Simulation summary

Q: What does r2SCAN+rVV10 give for MgGa2SiN4 (I-42m)?
A: The unit cell volume is 174.2 Å³ and the number of formula units Z is 2.

Q: What does r²SCAN give for Sn3C (R-3m)?
A: The volume of the unit cell (hexagonal axes) is 254.5 Å³ and the number of formula units Z is 3.

Q: What does r²SCAN give for BaGe2 (P6/mmm)?
A: The cell volume is 84.84 Å³ and the number of atoms in the cell is 3.

Task: estimate the SevenNet-l3i5 (machine-learned potential) result for Sc2Sn (P6_3/mmc).
Answer: unit-cell volume (6 atoms) 137.3 Å³

Q: What does r²SCAN give for 8H-ZnS (P6_3mc)?
A: The volume of the unit cell (16 atoms) is 312.8 Å³.

Q: What does HSE06 give for Cd2Zn4STe5 (Cm)?
A: The unit cell volume (Z = 2) is 704.0 Å³ and the volume per atom is 29.33 Å³.

Task: estimate the LDA result for MnZnPBr (R3m).
Answer: conventional cell volume (hexagonal axes) 215.3 Å³, number of atoms in the cell 12 and volume per atom 17.94 Å³

Q: What does PBEsol give for Bi2RuTiO6 (C2/m)?
A: The cell volume (20 atoms) is 245.6 Å³.